Simulation summary

At the HSE06 level, Rb3AgGe4 [Pmmn] shows a calculated direct gap E_g^dir of 1.84 eV and a calculated band gap including spin-orbit coupling of 1.38 eV.
At the GW (G0W0@r2SCAN) level, alpha-calcium pentafluoroaluminate shows a calculated direct gap E_g^dir of 12.42 eV, a Z factor at the valence band edge of 0.83 and a Z_CBM of 0.91.
According to r2SCAN+rVV10, PbCu2Se2 [No. 62] has a calculated direct gap E_g^dir of 0.47 eV.
According to HSE06, Fr2TlEuF6 [No. 225] has a calculated direct gap E_g^dir of 3.19 eV.
According to r²SCAN, dufrenoysite Pb2As2S5 has a calculated direct gap E_g^dir of 1.94 eV and a calculated band gap including spin-orbit coupling of 1.68 eV. When Pb2As2S5 (P21) is measured, the band gap is 1.64 eV (polycrystal).
At the HSE06 level, ordered Sn0.25Ge0.25Si0.5 [No. 24] shows a calculated direct gap E_g^dir of 1.11 eV.
At the HSE06 level, Bi2ZnSe4 [No. 12] shows a calculated direct gap E_g^dir of 1.57 eV, a calculated band gap including spin-orbit coupling of 1.06 eV and a calculated SOC-corrected minimum direct gap of 1.13 eV.
According to HSE06, Pu2OBr3 [No. 12] has a calculated direct gap E_g^dir of 0.92 eV.
At the r2SCAN+rVV10 level, Cs4AtCl3 [No. 65] shows a calculated direct gap E_g^dir of 4.14 eV, a calculated band gap including spin-orbit coupling of 3.49 eV and a calculated SOC-corrected minimum direct gap of 3.49 eV.
At the HSE06 level, Sr2LuRhO6 [No. 14] shows a calculated direct gap E_g^dir of 1.20 eV.
At the HSE06 level, HfSnS3 [No. 11] shows a calculated direct gap E_g^dir of 1.07 eV, a calculated band gap including spin-orbit coupling of 0.93 eV and a calculated SOC-corrected minimum direct gap of 1.07 eV.
According to HSE06, C14H12N2O3 [No. 2] has a calculated direct gap E_g^dir of 3.70 eV and a calculated band gap including spin-orbit coupling of 3.70 eV.